Computed values

formula & space group & functional & result \\
\hline
RuPtAgAl3 & Amm2 & DFT-r2SCAN & volume of the conventional unit cell (Z = 2) 177.4 Å³ \\
orthorhombic NbPt2 & Immm & DFT-PBEsol & volume of the conventional unit cell 93.23 Å³; number of atoms in the cell 6; volume per atom 15.54 Å³ \\
monoclinic Sc3InGa2N6 & Cm & PET-OMat-S (machine-learned potential) & volume of the conventional unit cell (24 atoms) 269.6 Å³ \\
tetragonal Li10Mn8Ni9Ge9 & I-4m2 & DFT-r2SCAN & volume of the conventional unit cell (72 atoms) 883.4 Å³ \\
tetragonal Ta2NbMo2Rh & I4/mmm & r2SCAN+SOC & volume of the conventional unit cell 394.5 Å³; number of formula units Z 4 \\
tetragonal calcium silicon nitride (CaSiN2) & I-42d & DFT-PBEsol & volume of the conventional unit cell 190.2 Å³; number of atoms in the cell 16 \\
MgGa2GeN4 & I-42m & DFT-r2SCAN & volume of the conventional unit cell 184.5 Å³; number of atoms in the cell 16; volume per atom 11.53 Å³ \\
hexagonal TiTaSi2 & P-6m2 & MACE-MPA-0 (machine-learned potential) & volume of the conventional unit cell 61.84 Å³; number of formula units Z 1 \\
Hf3Te2 & I4/mmm & HSE06+D3(BJ) & volume of the conventional unit cell (Z = 2) 228.0 Å³ \\
monoclinic LiMn2F7 & C2/c & r2SCAN+U & volume of the conventional unit cell 450.4 Å³; number of atoms in the cell 40 \\
trigonal NaCaLaF6 & P3 & DFT (LDA) & volume of the conventional unit cell 112.4 Å³; number of atoms in the cell 9; volume per atom 12.49 Å³ \\
rhombohedral NbMo6 & R-3 & DFT-r2SCAN & volume of the conventional unit cell (hexagonal axes, 21 atoms) 334.5 Å³ \\
monoclinic Ag2AuTeSe3Br & Cm & DFT-HSE06 & volume of the conventional unit cell 459.9 Å³; number of formula units Z 2 \\
trigonal B3N2P & P3m1 & MACE-MPA-0 (machine-learned potential) & volume of the conventional unit cell 46.28 Å³; number of atoms in the cell 6 \\
orthorhombic Ba2Ni2Al & Immm & MACE-MPA-0 (machine-learned potential) & volume of the conventional unit cell 270.6 Å³; number of atoms in the cell 10 \\
tetragonal MoCo & P4/mmm & RPBE & volume of the conventional unit cell 81.83 Å³; number of atoms in the cell 6; volume per atom 13.64 Å³ \\